First-principles data

Crystal & Symmetry & Functional & Result \\
\hline
B1 Er1 Fe4 & No. 191 & r²SCAN & nearest-neighbour bond length d(Fe–B) 2.10 angstrom; shortest Fe–Fe bond length 2.48 angstrom; nearest-neighbour bond length d(Er–B) 2.91 angstrom; nearest-neighbour bond length d(Er–Fe) 2.91 angstrom \\
MgTa$_{2}$Ni$_{9}$ & P4/mmm & r²SCAN & nearest-neighbour bond length d(Ta–Ni) 2.49 angstrom; shortest Ni–Ni bond length 2.54 angstrom; nearest-neighbour bond length d(Mg–Ni) 2.57 angstrom \\
Tl2Ba(CO3)2 & R-3m & r²SCAN & nearest-neighbour bond length d(C–O) 1.29 angstrom; nearest-neighbour bond length d(Ba–O) 2.64 angstrom; nearest-neighbour bond length d(Tl–O) 2.99 angstrom \\
Li$_{2}$Mn$_{3}$SbO$_{8}$ & C2/m & r2SCAN+U & nearest-neighbour bond length d(Li–O) 1.91 angstrom; nearest-neighbour bond length d(Mn–O) 1.91 angstrom; nearest-neighbour bond length d(Sb–O) 1.94 angstrom \\
Rh$_{2}$MoO$_{6}$ & P4$_{2}$/mnm & r²SCAN & nearest-neighbour bond length d(Mo–O) 1.91 angstrom; nearest-neighbour bond length d(Rh–O) 1.98 angstrom \\
LaMg$_{2}$Pd$_{2}$Ga$_{2}$ & R$\bar{3}$m & r²SCAN & nearest-neighbour bond length d(Pd–Ga) 2.57 angstrom; nearest-neighbour bond length d(Mg–Pd) 2.73 angstrom; nearest-neighbour bond length d(La–Ga) 3.30 angstrom \\
Ni3CoS4 & P-43m & r²SCAN & nearest-neighbour bond length d(Co–S) 2.18 angstrom; nearest-neighbour bond length d(Ni–S) 2.20 angstrom \\
ordered Hf$_{0.5}$Ti$_{0.5}$AsTe & Imm2 & r²SCAN & shortest As–As bond length 2.61 angstrom; nearest-neighbour bond length d(Ti–As) 2.73 angstrom; nearest-neighbour bond length d(Hf–As) 2.80 angstrom; nearest-neighbour bond length d(Ti–Te) 2.86 angstrom \\
SrLa$_{2}$PtO$_{5}$ & P4/mbm & r²SCAN & nearest-neighbour bond length d(Pt–O) 2.00 angstrom; nearest-neighbour bond length d(La–O) 2.32 angstrom; nearest-neighbour bond length d(Sr–O) 2.94 angstrom \\
AgAl$_{5}$Se$_{8}$ & C2 & r²SCAN & nearest-neighbour bond length d(Al–Se) 2.34 angstrom; nearest-neighbour bond length d(Ag–Se) 2.60 angstrom \\
AgZn$_{2}$Ga$_{4}$ & P1 & r²SCAN & shortest Zn–Zn bond length 2.46 angstrom; nearest-neighbour bond length d(Zn–Ga) 2.52 angstrom; nearest-neighbour bond length d(Ag–Ga) 2.68 angstrom \\
GeTa$_{3}$S$_{6}$ & P6$_{3}$/mcm & r²SCAN & nearest-neighbour bond length d(Ta–S) 2.47 angstrom; nearest-neighbour bond length d(Ge–S) 2.68 angstrom \\